Simulation summary

We ran HSE06 on rhombohedral Rb3 Sb1 Te3 (R3m) and found that its unit cell volume (hexagonal axes) is 934.2 Å³, its number of formula units Z is 3 and its volume per atom is 44.48 Å³.
We ran PET-MAD-S 1.6 (machine-learned potential) on tetragonal Ge1 Pb4 S3 Se2 (I4mm) and found that its volume of the conventional unit cell is 538.9 Å³ and its number of formula units Z is 2.
We ran r²SCAN on cubic Co1 In1 Rh2 (Fm-3m) and found that its volume of the conventional unit cell (16 atoms) is 234.6 Å³.
We ran r²SCAN on YScGa (P4/nmm) and found that its unit-cell volume (Z = 2) is 144.4 Å³.
We ran PBEsol on monoclinic Al1 As1 Ga1 N1 (Pm) and found that its unit cell volume (Z = 2) is 127.6 Å³.
When trigonal C1 Ge10 Sn5 (P3m1) is calculated with GFN1-xTB (tight binding), the conventional cell volume is 404.0 Å³ and the number of atoms in the cell is 16.
We ran r²SCAN on orthorhombic La1 Zr3 (Pmm2) and found that its conventional cell volume is 104.5 Å³ and its number of formula units Z is 1.
We ran PBE on S (Pmma) and found that its conventional cell volume (4 atoms) is 83.62 Å³.